Ti3Li2O6 [No. 70] / r2SCAN / conventional cell volume (Z = 8) 830.7 Å³ / volume per atom 9.440 Å³